Computed values

r2SCAN run on Ti-Ru-Cu compound Ti2RuCu (space group P4/mmm, No. 123) finished: density of states at the Fermi energy = 0.97 per eV per atom
r2SCAN run on Sr-Pd-In-Sn compound Sr2Pd3InSn4 (space group P-4m2, No. 115) finished: density of states at the Fermi energy = 0.41 per eV per atom
r2SCAN run on La-Yb-Zn compound LaYbZn2 (space group Fm-3m, No. 225) finished: density of states at the Fermi energy = 0.83 per eV per atom
r2SCAN+rVV10 run on SrCuBiSb (space group P4/nmm) finished: density of states at the Fermi energy = 0.44 per eV per atom
r2SCAN run on Ba-Au-In compound Ba2Au3In6 (space group P-62m, No. 189) finished: density of states at the Fermi energy = 0.45 per eV per atom
r2SCAN run on Fe-Pd-Cu compound Fe4Pd5Cu (space group P4/mmm, No. 123) finished: density of states at the Fermi energy = 0.63 per eV per atom
r2SCAN run on NbNi6Sb (space group Pmm2) finished: density of states at the Fermi energy = 0.68 per eV per atom
r2SCAN run on Sc-Ta-Ir compound Sc3TaIr4 (space group I4/mmm, No. 139) finished: density of states at the Fermi energy = 0.59 per eV per atom
r2SCAN run on Zr-Pt compound Zr7Pt3 (space group P63mc, No. 186) finished: density of states at the Fermi energy = 1.04 per eV per atom
r2SCAN run on yttrium magnesium tin nitride Y2MgSnN (space group P4/mmm, No. 123) finished: density of states at the Fermi energy = 0.39 per eV per atom
r2SCAN run on NpCo2B6 (space group Immm) finished: density of states at the Fermi energy = 0.23 per eV per atom
r2SCAN run on calcium ruthenium germanide CaRuGe (space group P4/nmm, No. 129) finished: density of states at the Fermi energy = 0.33 per eV per atom
r2SCAN run on lanthanum tin oxide La10Sn4O3 (space group I4/mmm, No. 139) finished: density of states at the Fermi energy = 0.87 per eV per atom
r2SCAN run on La-Rh-Zn compound La3Rh4Zn4 (space group Immm, No. 71) finished: density of states at the Fermi energy = 0.46 per eV per atom
r2SCAN run on MgZr2Nb (space group C2/m) finished: density of states at the Fermi energy = 0.88 per eV per atom
r2SCAN run on Y2TaNi9 (space group P4/mmm) finished: density of states at the Fermi energy = 0.23 per eV per atom